DFT results

formula & symmetry & method & result \\
\hline
La₃CuSiS₇ & P6₃, No. 173 & r2SCAN shifted to the HSE06 gap & refractive index perpendicular to the c axis at 589 nm 2.69; real part of the refractive index for E ∥ c at 589 nm 2.59 \\
TbErCF2 & P3m1 & r2SCAN shifted to the HSE06 gap & refractive index perpendicular to the c axis at 589 nm 3.52; real part of the refractive index for E ∥ c at 589 nm 2.53 \\
CaAgCl₄ & I4₁md, No. 109 & r2SCAN+rVV10 shifted to the HSE06 gap & refractive index perpendicular to the c axis at 589 nm 2.93; real part of the refractive index for E ∥ c at 589 nm 3.38 \\
KSrBi & Pnma, No. 62 & r2SCAN shifted to the HSE06 gap+SOC & index of refraction for a-polarized light (589 nm) 3.68; refractive index along the b axis at 589 nm 3.64; real part of the refractive index for E ∥ c at 589 nm 3.68 \\